Y6ScInN8 (P2/m) by r²SCAN -> volume 14.0 Å³/atom
Co3Rh (P6_3/mmc), (0001) face, film 8.1 angstroms in thickness by PBEsol -> density of states within about 0.2 eV of the Fermi level 1.078 states/eV per atom, spin polarisation near the Fermi level -41.70 %, largest spin moment on one atom 1.870 μB
Ga3AgPd4Ba2 (P-4m2) by r²SCAN -> interband ε2 (0.5 eV) 58, interband ε2 (0.75 eV) 48, interband ε2 (1 eV) 33, interband ε2 (1.25 eV) 21, interband ε2 (1.5 eV) 19, interband ε2 (2 eV) 13
GaZn5Ag6 (Cmmm) by r²SCAN -> shear modulus 24.2 GPa, Young's modulus 67.4 GPa, Poisson ratio 0.39, density 9.23 g/cm³, hydrostatic bulk modulus 105 GPa, universal anisotropy index 14
SbIn3S4Te2 (Cm), +1.6% uniaxial strain along [001], other dimensions held by HSE06 -> calculated smallest direct gap 2.352 eV
YTi3Bi4 (Fmmm) by r²SCAN -> electrons per atom (filled shells, Y 4d) 2.2, band centre from the Fermi level (filled shells, Y 4d) -2.30 eV, electrons per atom (filled shells, Ti 3d) 3.0, band centre from the Fermi level (filled shells, Ti 3d) -1.52 eV, electrons per atom (filled shells, Bi 6s) 1.7, band centre from the Fermi level (filled shells, Bi 6s) -11.39 eV
NpOS (P4/nmm) by r²SCAN -> states at Fermi level with spin-orbit coupling 0.05 per eV per atom
B4As3P (P-43m) by PET-OMAD-S (machine-learned potential) -> formation energy -0.12 eV/atom